First-principles data

LaPdScSe3 (space group #11) | HSE06 with spin–orbit coupling | Seebeck coeff. (intrinsic, 3rd most conductive direction, 300 K) 110 μV K⁻¹ | Seebeck coeff. (intrinsic, 3rd most conductive direction, 600 K) 6 μV K⁻¹ | Seebeck coeff. (intrinsic, 3rd most conductive direction, 900 K) -27 μV K⁻¹
Mo (space group #139) | DFT (LDA) | average DOS within approximately ±0.4 eV of the Fermi level 0.954 states/eV per atom
Y3SbAs2 (space group #71) | r2SCAN+rVV10 | g(E_F) 0.097 per eV per atom
Ti6MnGa2 (space group #189) | DFT (r2SCAN) | bulk modulus K 98 GPa